{"compound": "potassium lanthanum vanadium oxide (KLaVO4)", "space_group": "P4/nmm", "method": "constrained RPA (on PBEsol's bands without spin)", "repulsion U in the frontier d bands by constrained RPA [eV]": 3.6, "Hund's coupling J in the frontier d bands by constrained RPA [eV]": 0.37, "ratio U/W of the frontier d bands by constrained RPA": 1.76, "ratio of the cost of moving an electron between two ions to its orbitals' spread by hopping": 2.10}